Computed values

At the r2SCAN+U shifted to the HSE06 gap level, selenate jarosite RbFe3(SeO4)2(OH)6 shows a refractive index at 589 nm (across c) of 1.87 and a refractive index at 589 nm (along c) of 1.82.
At the r2SCAN + SOC level, n-type carriers in tungsten trioxide (space group Cmcm, no. 63) shows a highest power factor over relaxation time (with a coefficient of at least 100 microvolt per K, 300 K) of 17 ×10¹⁰ W/(m K² s).
At the SevenNet-0 (machine-learned potential) level, vanadium incorporated on the Ti sublattice in TiCoAs (space group Pnma, no. 62) (1 in 8) shows a substitution energy of 1.0 eV.
According to r2SCAN shifted to the HSE06 gap, SrTiO3 (space group R-3) has a refractive index at 589 nm (across c) of 2.10 and a refractive index at 589 nm (along c) of 2.01. When SrTiO3 (Pm-3m) is measured, the refractive index is 2.49 (average index) and the refractive index is 2.409 (single crystal, at 589 nm).
At the r2SCAN level, PdAu2 (space group I4/mmm, no. 139) shows an absorption of a small sphere in water (400 to 700 nm) of 21 μm²/μm³ and an absorption of a small sphere in water (700 to 1350 nm) of 5.1 μm²/μm³.
At the r2SCAN level, Sc4Co3Au (space group P4/mmm, no. 123) shows a resistivity times mean free path along worst axis of 16.1 ×10⁻¹⁶ Ω m² and a spin polarisation of current of 94 %.
According to HSE06, CoGa2IO8 (space group Cmmm, no. 65) has a theoretical band gap of 2.2 eV.
At the r2SCAN+rVV10 level, C12H18N4 (space group P21/c, no. 14) shows a shear modulus of 4.9 GPa, a Young's modulus of 12.8 GPa, a Poisson ratio of 0.32, a density of 1.27 g/cm³, a hydrostatic bulk modulus of 11.1 GPa and a universal anisotropy index of 3.1.